Calculated properties

- CrTa2O6 (P2_1/c, monoclinic): r2SCAN+U cell volume 209.2 Å³, number of formula units Z 2
- CrMnAl (I4mm, tetragonal): LAK cell volume 72.72 Å³, number of atoms in the cell 6
- Y3Cu4Si2 (P-62m, hexagonal): r2SCAN cell volume (9 atoms) 161.1 Å³
- NiCuAl2 (P4/mmm, tetragonal): r2SCAN cell volume 49.09 Å³, number of atoms in the cell 4
- L12 TaCo3 (Pm-3m, cubic): PBEsol cell volume 46.53 Å³, number of formula units Z 1
- CaSn4Se5 (R-3m, rhombohedral): r2SCAN+rVV10 cell volume (hexagonal axes) 807.3 Å³, number of atoms in the cell 30
- HfZn2 (P6/mmm, hexagonal): r2SCAN cell volume 49.50 Å³, number of formula units Z 1
- KGa2 (Imma, orthorhombic): r2SCAN cell volume (12 atoms) 292.1 Å³
- NbAl3 (R-3m, rhombohedral): r2SCAN cell volume (hexagonal axes) 187.6 Å³, number of formula units Z 3
- TiZn (P4/mmm): r2SCAN cell volume (Z = 1) 30.68 Å³
- CaEu2H4Br2 (I4/mmm): r2SCAN cell volume 332.1 Å³, number of formula units Z 2, volume per atom 18.45 Å³
- C8H6N2O2S4 (P-1): rVV10 cell volume (22 atoms) 267.4 Å³, volume per atom 12.15 Å³
- Sc4PtGeO (Cmcm): r2SCAN cell volume (28 atoms) 500.9 Å³
- Pd6B (C2/c, monoclinic): r2SCAN cell volume (28 atoms) 392.6 Å³
- Pb4SnS3Se2 (Imm2, orthorhombic): HISS cell volume 541.6 Å³, number of formula units Z 2
- Gd15CuSi8O40 (P1): r2SCAN cell volume (64 atoms) 821.1 Å³
- CuBiO3 (P2_1/c, monoclinic): MACE-MPA-0 (machine-learned potential) cell volume 293.4 Å³, number of atoms in the cell 20
- B4AlPSb4 (R3m, rhombohedral): WC cell volume (hexagonal axes) 561.2 Å³, number of formula units Z 3
- Mn2AlIn (P4/mmm): r2SCAN cell volume (4 atoms) 64.58 Å³
- BaSr4O5 (I4/m, tetragonal): HSEsol cell volume (20 atoms) 348.2 Å³, volume per atom 17.41 Å³
- cubic CsO4Cl: r2SCAN cell volume (Z = 4) 486.5 Å³
- SnO2 (Fd-3m, cubic): rigid-ion Morse (force field) cell volume (48 atoms) 727.0 Å³
- hcp Ru (P63/mmc): PBEsol cell volume (2 atoms) 26.59 Å³
- YSc2GaN4 (P2/m, monoclinic): PBE cell volume (8 atoms) 96.66 Å³
- Cr2TeO6 (P4_2/mnm, tetragonal): r2SCAN+U cell volume (Z = 2) 187.7 Å³
- MgAg4In (C2/m, monoclinic): r2SCAN cell volume 218.4 Å³, number of atoms in the cell 12, volume per atom 18.20 Å³
- Sc4HfTiIn6 (I4/mmm): HISS cell volume 517.5 Å³, number of formula units Z 2
- Ruddlesden-Popper Sr2SnO4 (I4/mmm): PBEsol cell volume 207.3 Å³, number of atoms in the cell 14
- Ta6AuSn (Pm-3, cubic): PBE cell volume (8 atoms) 147.2 Å³
- Ag3VO4 (Pna2_1, orthorhombic): HSEsol cell volume 446.7 Å³, number of atoms in the cell 32
- TiSi4C4Sn (P3m1, trigonal): PET-MAD-S 1.6 (machine-learned potential) cell volume 132.1 Å³, number of atoms in the cell 10
- Ag2HgSnS3Te (Cm, monoclinic): rev-vdW-DF2 cell volume 435.9 Å³, number of formula units Z 2